Q: What does r2SCAN give for BeAg2SiSe4 [I-4] (remark: without LO-TO splitting)?
A: The maximum zone-center phonon frequency (no LO-TO splitting) is 467 cm-1.

Task: estimate the MACE-MPA-0 (machine-learned potential) result for PtLi2K2O4 [C2/m] (under uniaxial strain of -0.5% in the [001] direction) (remark: without LO-TO splitting).
Answer: maximum zone-center phonon frequency (no LO-TO splitting) 648 cm-1

Task: estimate the r2SCAN result for SrCu2SiS4 [I222] (remark: has imaginary modes; without LO-TO splitting).
Answer: maximum zone-center phonon frequency (no LO-TO splitting) 511 cm-1

Task: estimate the r2SCAN result for ZnSc2GeN4 [I-4] (biaxially strained by +2.4% in the (110) plane, cell otherwise fixed) (remark: without LO-TO splitting).
Answer: maximum zone-center phonon frequency (no LO-TO splitting) 659 cm-1